Q: What does r²SCAN give for orthorhombic Cd3Hg2S4Te (#44)?
A: The volume of the unit cell is 547.8 Å³, the number of atoms in the cell is 20 and the volume per atom is 27.39 Å³.

Task: estimate the PBE result for orthorhombic Na2ZnS2 (#72).
Answer: volume of the unit cell 431.6 Å³ and number of formula units Z 4

Task: estimate the PET-OMat-S+D3(BJ) (machine-learned potential) result for CsRbPb2Br6 (P4/mmm).
Answer: volume of the unit cell 413.8 Å³ and number of formula units Z 1

Task: estimate the PET-OMat-S (machine-learned potential) result for tetragonal Al2Ga3P5 (#119).
Answer: volume of the unit cell 417.4 Å³, number of formula units Z 2 and volume per atom 20.87 Å³

Q: What does MACE-MPA-0 (machine-learned potential) give for Rh2FeGa (P4/mmm)?
A: The volume of the unit cell is 55.39 Å³ and the number of atoms in the cell is 4.

Q: What does r²SCAN give for monoclinic NiCu4Al5 (#8)?
A: The volume of the unit cell (Z = 2) is 269.0 Å³.

Q: What does r²SCAN give for orthorhombic hafnium disulfate (#62)?
A: The volume of the unit cell (44 atoms) is 510.8 Å³.

Q: What does SevenNet-l3i5 (machine-learned potential) give for monoclinic Ag2HgSiO4 (#7)?
A: The volume of the unit cell (16 atoms) is 240.8 Å³.

Q: What does PBEsol give for zinc-blende CdSe (F-43m)?
A: The volume of the unit cell (8 atoms) is 225.9 Å³ and the volume per atom is 28.24 Å³.

Q: What does r²SCAN give for monoclinic Ga3AlN4 (#8)?
A: The volume of the unit cell is 189.4 Å³ and the number of atoms in the cell is 16.

Q: What does HSE06 give for rhombohedral Cd2ScSbO6 (#146)?
A: The volume of the unit cell (hexagonal axes) is 382.5 Å³ and the number of formula units Z is 3.

Q: What does rev-vdW-DF2 give for triclinic In4TeSeS2 (#1)?
A: The volume of the unit cell is 481.8 Å³ and the number of formula units Z is 2.

Task: estimate the r²SCAN result for cubic Co3CuO (#221).
Answer: volume of the unit cell (5 atoms) 52.61 Å³ and volume per atom 10.52 Å³

Task: estimate the PBEsol+D3(BJ) result for orthorhombic strontium trisulfide (#41).
Answer: volume of the unit cell (Z = 4) 366.5 Å³

Task: estimate the r²SCAN result for monoclinic Na2C3O7 (#4).
Answer: volume of the unit cell (Z = 2) 335.8 Å³

Task: estimate the PET-OMat-S (machine-learned potential) result for antiperovskite Sm3InN.
Answer: volume of the unit cell (5 atoms) 121.7 Å³

Task: estimate the r2SCAN+D3(BJ) result for LiScSi2O6 pyroxene (#15).
Answer: volume of the unit cell (Z = 4) 436.2 Å³ and volume per atom 10.91 Å³

Task: estimate the r2SCAN+D3(BJ) result for monoclinic InGaSe2 (#8).
Answer: volume of the unit cell 204.4 Å³, number of atoms in the cell 8 and volume per atom 25.55 Å³

Q: What does r²SCAN give for rhombohedral Dy2Cu12Ga5 (#166)?
A: The volume of the unit cell (hexagonal axes, Z = 3) is 806.6 Å³ and the volume per atom is 14.15 Å³.

Q: What does r²SCAN give for Sc3C (R-3m)?
A: The volume of the unit cell (hexagonal axes) is 239.9 Å³ and the number of formula units Z is 3.

Task: estimate the r²SCAN result for hexagonal Cr4TaN5 (#187).
Answer: volume of the unit cell (Z = 1) 92.90 Å³

Q: What does r2SCAN+U give for Fe2AlMoO6 (P1)?
A: The volume of the unit cell is 103.2 Å³, the number of atoms in the cell is 10 and the volume per atom is 10.32 Å³.

Q: What does PBEsol give for hexagonal Cs2WO3 (#190)?
A: The volume of the unit cell (12 atoms) is 335.2 Å³.

Q: What does LDA give for monoclinic C4H6S (#15)?
A: The volume of the unit cell is 1202 Å³ and the number of formula units Z is 12.